* C54 Si<sub>2</sub>Ti (space group Fddd), isolated Ge impurity: r2SCAN (remark: it replaces Si; with a chemical potential of 0.0 eV for the replaced atom) heat of solution with respect to the pure elemental solute 0.32 eV